Computed values

crystal & symmetry & system & method & result & experimental value \\
\hline
CaZn5 & P6/mmm & - & DFT (PBEsol) & density ρ 6.076 g/cm^3; average nearest-neighbour interatomic distance 2.653 Å; a-axis lattice constant 5.288 Å; c 4.142 Å; average distance from the Zn site to its first coordination shell 2.596 Å & a = 5.371 Å (D2d) \\
BiAlO3 & Cm & - & r²SCAN+rVV10 & density ρ 8.08 g/cm^3; crystal binding energy relative to isolated atoms 5.30 eV atom⁻¹ & BiAlO3 (perovskite, R3c): density 8.201 g/cm³ (from unit-cell volume) \\
ilmenite-type ZnTiO$_3$ & - & - & vdW-DF3-opt2 & density ρ 5.16 g/cm^3; E$_{hull}$ (compound itself excluded from the hull) 10 meV atom⁻¹ & density 5.16 g/cm³ \\
KCu4Cl5 & P21 & no spin & DFT (r2SCAN) & density ρ 3.58 g/cm^3; crystal binding energy relative to isolated atoms 3.17 eV atom⁻¹ & - \\